{"formula": "Ce2Ni4InSi3", "sg": "P-4m2", "xc": "SevenNet-l3i5 (machine-learned potential)", "volume of the unit cell (10 atoms) [Å³]": 163.0}
{"formula": "cubic perovskite TiBaO₃", "xc": "PET-MAD-S 1.6 (machine-learned potential)", "volume of the unit cell [Å³]": 63.70, "number of atoms in the cell": 5}
{"formula": "rhombohedral HgCdPCl", "sg": "R3m", "xc": "PET-MAD-S 1.6+D3(BJ) (machine-learned potential)", "volume of the unit cell (hexagonal axes, 12 atoms) [Å³]": 328.0, "volume per atom [Å³]": 27.33}
{"formula": "monoclinic MnTiO₄", "sg": "P2₁/c", "xc": "SevenNet-0 (machine-learned potential)", "volume of the unit cell (12 atoms) [Å³]": 122.9}
{"formula": "rhombohedral Al₂InYO₆", "sg": "R3", "xc": "MACE-MPA-0 (machine-learned potential)", "volume of the unit cell (hexagonal axes) [Å³]": 338.2, "number of formula units Z": 3}
{"formula": "MoCrBi4", "sg": "C2", "xc": "PBEsol", "volume of the unit cell (Z = 2) [Å³]": 303.5}
{"formula": "Hf8Cd2Al2N5", "sg": "P3m1", "xc": "r²SCAN", "volume of the unit cell (17 atoms) [Å³]": 259.1}
{"formula": "tetragonal Bi₂NdO₄Cl", "sg": "P4/mmm", "xc": "r²SCAN+rVV10", "volume of the unit cell (Z = 1) [Å³]": 137.4, "volume per atom [Å³]": 17.17}
{"formula": "monoclinic LiNaCs₂H₄O₄", "sg": "Cm", "xc": "PBE", "volume of the unit cell [Å³]": 421.9, "number of formula units Z": 2}
{"formula": "triclinic Zn₄Cd₈Se₃S₅Te₄", "sg": "P1", "xc": "PBEsol", "volume of the unit cell (24 atoms) [Å³]": 634.6}
{"formula": "tetragonal PtRhHfSi", "sg": "I4̄m2", "xc": "HSE06", "volume of the unit cell [Å³]": 122.3, "number of atoms in the cell": 8}
{"formula": "B1 LaS", "xc": "PBE", "volume of the unit cell (8 atoms) [Å³]": 203.1}